First-principles data

At the HSE06 level, Cd₃K₂P₄Sn [Cm, No. 8] shows a total magnetic moment of 0.00 μB per formula unit.

According to HSE06, GeO₄Si [P4̄2₁m, No. 113] has a total magnetic moment of 0.00 μB per formula unit.

According to r2SCAN, NaTe₂Zr [R3̄m, No. 166] has a total magnetic moment of 0.33 μB per formula unit.

At the WC level, C38-type manganese aluminum germanide shows a total magnetic moment of 2.04 μB per formula unit.

According to r2SCAN+rVV10, CaNb3O6 [Immm] has a total magnetic moment of 0.00 μB per formula unit.

At the optB86b-vdW+U level, AlBiO₆Ti₂ [R3, No. 146] (remark: another spin order may be lower) shows a total magnetic moment of 1.27 μB per formula unit.

According to r2SCAN, B₃Co₄ [C2/c, No. 15] (remark: other calculations of this phase find no net moment) has a total magnetic moment of 3.53 μB per formula unit.

According to r2SCAN, Zn3V2O8 [R-3m] has a total magnetic moment of 0.00 μB per formula unit.